Calculated properties

Formula & Symmetry & Case & Theory & Result \\
\hline
Ni$_{2}$IrZn$_{6}$ & P$\bar{3}$m1 & - & r2SCAN & mean Bader basin volume (Ni) 12.5 Å³; mean Bader basin volume (Ir) 18.7 Å³; mean Bader basin volume (Zn) 12.0 Å³ \\
2H-MoS2 & P63/mmc & Se on S's site next to interstitial H & HSE06 & net spin moment (charge +1) 0 μB; net spin moment (charge 0) 1 μB; net spin moment (charge -1) 0 μB \\
Mg$_{2}$ZrIr & F$\bar{4}$3m & - & r2SCAN & permittivity at 633 nm (ε1) 21; permittivity at 633 nm (ε2) 19 \\
molybdenum ditelluride & P6$_{3}$mc & - & r2SCAN+rVV10 & elastic constant (C11) 126 GPa; elastic constant (C12) 34.5 GPa; elastic constant (C13) 13.8 GPa; elastic constant (C33) 35.1 GPa; elastic constant (C44) 8.4 GPa \\